DFT results

Ba1 Hg1 Mg1 Sb2 (space group P3m1) was studied in HSE06+D3, where its calculated minimum direct energy gap equals 0.15 eV, its density equals 6.63 g/cc and its energy relative to competing phases equals 6 meV atom⁻¹.